1. orthorhombic B$_4$P$_3$Sb (space group Amm2), +0.75% uniaxial strain along [001]: r²SCAN longest center-to-vertex distance in the Sb coordination polyhedron 2.192 Å, mean transverse strain ε$_{trans}$ -0.135 %